{"formula": "Ga₃Al₄ intermetallic", "sg": "R-3m", "xc": "r2SCAN, from the Fermi surface", "average plasma frequency ω_p [eV]": 9.39}